| Formula | Space group | Case | Theory | Result |
|---|---|---|---|---|
| LaNiCuAl (0001) surface | R3m | top layer La, then Cu and, on the other side, top layer Ni, then Al | r²SCAN | mean surface energy 1.08 J/m²; mean tensile surface stress averaged over directions -0.3 N/m |
| Ca₂Pt₆AsP | Pmmn | - | r²SCAN | mean interband ε2 from 800 to 2500 nm 38 |